AM05 gives Mn2SeTe [Cm, #8] a total spin moment per formula unit of 0.00 μB. r2SCAN+rVV10 predicts that BaTlH3 [Pm-3m] has a total spin moment per formula unit of 0.00 μB. r²SCAN gives GeY2 [I212121, #24] a total spin moment per formula unit of 0.08 μB. GGA-PBE gives La2Pt2Pb [P4/mbm] a total spin moment per formula unit of 0.00 μB. vdW-DF predicts that Fe3Mn4Ni [Fmmm, #69] (remark: another spin order may be lower) has a total spin moment per formula unit of 11.74 μB. HSE gives Ge7S3 [P-3, #147] a total spin moment per formula unit of 0.00 μB. r2SCAN+U+rVV10 gives CrF2 [Pbcn, #60] a total spin moment per formula unit of 4.00 μB. HSE06+D3 gives I3IrTe6 [R-3c, #167] a total spin moment per formula unit of 0.00 μB.